DFT results

- trigonal NaCu2ScB2S6 (space group No. 147): HSEsol unit cell volume 229.7 Å³, number of formula units Z 1
- monoclinic ordered Ga2.5Al1.5N3As (space group No. 8): r²SCAN unit cell volume (32 atoms) 429.4 Å³
- FeGa3 (space group P42/mnm): LAK unit cell volume (Z = 4) 258.6 Å³
- orthorhombic CrPd5Pt2 (space group No. 55): r²SCAN unit cell volume (16 atoms) 237.4 Å³
- rhombohedral Zr2CN (space group No. 166): r²SCAN unit cell volume (hexagonal axes, Z = 3) 150.9 Å³
- monoclinic Fe2Ni3 (space group No. 12): LDA unit cell volume 103.1 Å³, number of atoms in the cell 10
- rhombohedral Ac4Ir2I (space group No. 166): r2SCAN+D4 unit cell volume (hexagonal axes, Z = 3) 758.7 Å³, volume per atom 36.13 Å³
- BaNiF4 (space group Cmc21): GGA-PBEsol unit cell volume 341.3 Å³, number of formula units Z 4